First-principles data

PBEsol run on cubic SrF2 (space group Fm-3m) finished: αV/3 (300 K) = 17.67 ×10⁻⁶ K⁻¹, Gruneisen gamma at room temperature = 1.664, isobaric heat capacity Cp at room temperature = 69.75 J/(mol K), S_298.15 = 81.87 J/(mol K); vs experiment: linear thermal expansion coefficient = 18 10⁻⁶/K (fluorite, 300 K), Grüneisen parameter = 1.62 (CaF2 structure, thermodynamic), heat capacity = 69.84 J/(mol K) (fluorite, 298 K), standard entropy = 82.1 J/(mol K) (298 K)
r2SCAN run on CaMg2NBi (space group P4/mmm, tetragonal) finished: αV/3 (300 K) = 14.69 ×10⁻⁶ K⁻¹, Gruneisen gamma at room temperature = 1.635, isobaric heat capacity Cp at room temperature = 113.90 J/(mol K), S_298.15 = 143.40 J/(mol K)
LDA run on B2 RuAl (space group Pm-3m, cubic) finished: αV/3 (300 K) = 7.656 ×10⁻⁶ K⁻¹, Gruneisen gamma at room temperature = 1.842, isobaric heat capacity Cp at room temperature = 45.68 J/(mol K), S_298.15 = 50.20 J/(mol K)
PBEsol run on LaY (space group P4/mmm, tetragonal) finished: αV/3 (300 K) = 8.886 ×10⁻⁶ K⁻¹, Gruneisen gamma at room temperature = 0.702, isobaric heat capacity Cp at room temperature = 51.48 J/(mol K), S_298.15 = 100.54 J/(mol K)